{"compound": "LiZnBeAlS4", "space_group": "I-4", "method": "r2SCAN meta-GGA", "cell volume per atom [Å3/atom]": 18.1}